Simulation summary

PtPdTe4 in P-3m1 by DFT (PBEsol) → min. optical phonon freq. at Γ (imag. as negative) 41.33 cm-1, phonon-limited basal-plane resistivity at 300 K 17.59 μΩ·cm, phonon-induced electrical resistivity in the c direction at 300 K 21.50 μΩ·cm, total EPC strength λ 0.456, average distance an electron travels between collisions at 300 K 8.216 nm
CsCrSnS4 in Pm by r²SCAN+rVV10 shifted to the HSE06 gap → refractive index at 589 nm normal to the ab plane 2.35, RI at 589 nm (along b) 2.70, n (E ∥ a, λ = 589 nm) 2.71
potassium pentavanadate (K3V5O14) in P31m by r2SCAN meta-GGA → formation energy from the elements -2.54 eV atom⁻¹
Ti2CoPt in P2/m by r2SCAN meta-GGA → 11 component of the elastic stiffness tensor in Voigt notation 287 GPa, 12 component of the elastic stiffness tensor in Voigt notation 129 GPa, 13 component of the elastic stiffness tensor in Voigt notation 147 GPa, 22 component of the elastic stiffness tensor in Voigt notation 235 GPa, 23 component of the elastic stiffness tensor in Voigt notation 107 GPa, 33 component of the elastic stiffness tensor in Voigt notation 259 GPa